Computed values

Within r2SCAN+SOC, Fe4Pt [I4/m] is found to have a MAE per unit volume of -5.69 MJ/m³, a MAE of -0.56 meV per magnetic atom and a spin magnetization of 2.19 T.

The (110) surface of ZrIrPdAl [F-43m] (4.5 Å film) was studied in HSE06, where its D(E) averaged from about 0.2 eV below to about 0.2 eV above EF equals 0.398 states/eV per atom.